orthorhombic Au2Mn3Pd3 [Pmmm, orthorhombic] by r²SCAN -> density of states at the Fermi level with spin-orbit coupling 0.21 per eV per atom
tetragonal LaPo2 [P4/nmm, tetragonal] by r2SCAN+rVV10 -> density of states at the Fermi level with spin-orbit coupling 0.19 per eV per atom
Pd6Sn2As [P-62m] by r²SCAN -> density of states at the Fermi level with spin-orbit coupling 0.20 per eV per atom
hexagonal AuBa3In2Sr3 [P-62m, hexagonal] by r²SCAN -> density of states at the Fermi level with spin-orbit coupling 0.62 per eV per atom
monoclinic AlCa2Ir2Sn3 [Cm, monoclinic] by r²SCAN -> density of states at the Fermi level with spin-orbit coupling 0.41 per eV per atom
tetragonal Au2In2Mg5Rh [P4/mbm, tetragonal] by r²SCAN -> density of states at the Fermi level with spin-orbit coupling 0.36 per eV per atom
rhombohedral Ca4CuPt2 [R-3m, rhombohedral] by r²SCAN -> density of states at the Fermi level with spin-orbit coupling 0.43 per eV per atom, E_coh (SOC) 3.83 eV/atom
trigonal Ba3Mn2O9W [P-3m1, trigonal] by r²SCAN -> density of states at the Fermi level with spin-orbit coupling 0.03 per eV per atom
orthorhombic Fe13Ir3 [Amm2, orthorhombic] by r²SCAN -> density of states at the Fermi level with spin-orbit coupling 0.43 per eV per atom, E_coh (SOC) 5.04 eV/atom
tetragonal Fe2PtRh [P4/mmm, tetragonal] by r²SCAN -> density of states at the Fermi level with spin-orbit coupling 0.56 per eV per atom, E_coh (SOC) 5.15 eV/atom
tetragonal GaPt4Sb3Sr2 [P-4m2, tetragonal] by r²SCAN -> density of states at the Fermi level with spin-orbit coupling 0.47 per eV per atom
rhombohedral IrMg4Zn2 [R-3m, rhombohedral] by r²SCAN -> density of states at the Fermi level with spin-orbit coupling 0.24 per eV per atom, E_coh (SOC) 2.52 eV/atom